Simulation summary

formula	functional	minimum interfacial distance [Å]	potential step due to the interface dipole [eV]
hexagonal Ti₃Al(101̄0)/cubic CuI(100) interface, fit 2	r2SCAN+rVV10	2.34	-0.516